Computed values

- tetragonal calcium ruthenium phosphide CaRu2P2 (space group I4/mmm): DFT-PBEsol cell volume 156.6 Å³, number of formula units Z 2, volume per atom 15.66 Å³
- triclinic intermetallic Pd4NiPt (space group P1): DFT-PBEsol cell volume 84.70 Å³, number of atoms in the cell 6